At the r2SCAN+rVV10 level, NiP2S6 in C2, no. 5 shows a mean Bader atomic volume of nickel of 9.8 Å3, a mean Bader atomic volume of phosphorus of 10.8 Å3 and a mean Bader atomic volume of sulfur of 24.8 Å3. According to DFT (r2SCAN), Ti3V3Sn2 in Pmm2, no. 25 has a mean Bader atomic volume of titanium of 12.8 Å3, a mean Bader atomic volume of vanadium of 15.0 Å3 and a mean Bader atomic volume of tin of 25.9 Å3. According to DFT (r2SCAN), Nb6CrRu5 in Cmmm has a mean Bader atomic volume of niobium of 13.6 Å3, a mean Bader atomic volume of chromium of 13.0 Å3 and a mean Bader atomic volume of ruthenium of 18.4 Å3. According to DFT (r2SCAN), Eu2AgSi3 in Fddd, no. 70 has a mean Bader atomic volume of europium of 20.3 Å3, a mean Bader atomic volume of silver of 23.8 Å3 and a mean Bader atomic volume of silicon of 23.0 Å3. According to DFT (r2SCAN), TmZn2 in Imma has a mean Bader atomic volume of thulium of 16.6 Å3 and a mean Bader atomic volume of zinc of 20.0 Å3. According to DFT (r2SCAN), Li4Ba2SrP4 in Immm, no. 71 has a mean Bader atomic volume of lithium of 3.9 Å3, a mean Bader atomic volume of barium of 26.1 Å3, a mean Bader atomic volume of strontium of 20.1 Å3 and a mean Bader atomic volume of phosphorus of 37.3 Å3. At the DFT (r2SCAN) level, Na4CeY3S8 in R-3m, no. 166 shows a mean Bader atomic volume of sodium of 9.5 Å3, a mean Bader atomic volume of cerium of 19.8 Å3, a mean Bader atomic volume of yttrium of 14.5 Å3 and a mean Bader atomic volume of sulfur of 33.8 Å3. At the DFT (r2SCAN) level, Sc5ZrIn4 in P4/mmm, no. 123 shows a mean Bader atomic volume of scandium of 14.1 Å3, a mean Bader atomic volume of zirconium of 32.0 Å3 and a mean Bader atomic volume of indium of 30.9 Å3. At the r2SCAN+U+rVV10 level, HgNpVI6 in P312, no. 149 shows a mean Bader atomic volume of mercury of 42.4 Å3, a mean Bader atomic volume of neptunium of 21.3 Å3, a mean Bader atomic volume of vanadium of 13.3 Å3 and a mean Bader atomic volume of iodine of 46.8 Å3. At the DFT (r2SCAN) level, Ti4IrC2 in Cmcm, no. 63 shows a mean Bader atomic volume of titanium of 9.5 Å3, a mean Bader atomic volume of iridium of 25.4 Å3 and a mean Bader atomic volume of carbon of 13.6 Å3. According to DFT (r2SCAN), Ba6PdAg5 in Cmmm, no. 65 has a mean Bader atomic volume of barium of 29.4 Å3, a mean Bader atomic volume of palladium of 36.6 Å3 and a mean Bader atomic volume of silver of 36.4 Å3. At the DFT (r2SCAN) level, Na2BaPbO4 in I-42m, no. 121 shows a mean Bader atomic volume of sodium of 8.7 Å3, a mean Bader atomic volume of barium of 25.4 Å3, a mean Bader atomic volume of lead of 18.0 Å3 and a mean Bader atomic volume of oxygen of 17.9 Å3. At the r2SCAN+rVV10 level, RbCoTiTe3 in P2_1/m, no. 11 shows a mean Bader atomic volume of rubidium of 28.8 Å3, a mean Bader atomic volume of cobalt of 14.9 Å3, a mean Bader atomic volume of titanium of 11.0 Å3 and a mean Bader atomic volume of tellurium of 40.0 Å3. At the DFT (r2SCAN) level, MgZrAgSn in Pmmm, no. 47 shows a mean Bader atomic volume of magnesium of 6.7 Å3, a mean Bader atomic volume of zirconium of 18.1 Å3, a mean Bader atomic volume of silver of 26.6 Å3 and a mean Bader atomic volume of tin of 30.4 Å3. At the DFT (r2SCAN) level, Ti5ZnBi3 in P63/mcm shows a mean Bader atomic volume of titanium of 12.7 Å3, a mean Bader atomic volume of zinc of 18.5 Å3 and a mean Bader atomic volume of bismuth of 29.4 Å3. According to DFT (r2SCAN), Sc4NiRu2Sn in R-3m has a mean Bader atomic volume of scandium of 10.7 Å3, a mean Bader atomic volume of nickel of 19.5 Å3, a mean Bader atomic volume of ruthenium of 25.9 Å3 and a mean Bader atomic volume of tin of 26.2 Å3.